Simulation summary

When YPd2Sn2 (#139) is calculated with r²SCAN, the maximum ρλ over the transport axes is 15.6 ×10⁻¹⁶ Ω m².

When Pd8SnAs2 (#12) is calculated with r²SCAN, the maximum ρλ over the transport axes is 17.1 ×10⁻¹⁶ Ω m².

We ran r²SCAN on WFeP8 (#163) and found that its maximum ρλ over the transport axes is 84.2 ×10⁻¹⁶ Ω m².

When TaPd5Cu2 (#139) is calculated with r²SCAN, the maximum ρλ over the transport axes is 21.5 ×10⁻¹⁶ Ω m².

When MgCo6As2P2 (#38) is calculated with r²SCAN, the maximum ρλ over the transport axes is 37.0 ×10⁻¹⁶ Ω m² and the transport spin polarisation is 54 %.

We ran r²SCAN on IrAgIn4 (I4/mcm) and found that its maximum ρλ over the transport axes is 19.7 ×10⁻¹⁶ Ω m².

We ran r²SCAN on Sc8RhPt2 (#12) and found that its maximum ρλ over the transport axes is 36.4 ×10⁻¹⁶ Ω m².

When La2Pd4InAl (P-3m1) is calculated with r²SCAN, the maximum ρλ over the transport axes is 25.8 ×10⁻¹⁶ Ω m².

We ran r²SCAN on ErPtAl (#62) and found that its maximum ρλ over the transport axes is 26.3 ×10⁻¹⁶ Ω m².

We ran r²SCAN+rVV10 on Y3Te2Se (I4/mmm) and found that its maximum ρλ over the transport axes is 73.5 ×10⁻¹⁶ Ω m².

We ran r²SCAN on Y3GeS2 (#71) and found that its maximum ρλ over the transport axes is 25.7 ×10⁻¹⁶ Ω m².

When ScZrZn6 (#187) is calculated with r²SCAN, the maximum ρλ over the transport axes is 20.7 ×10⁻¹⁶ Ω m².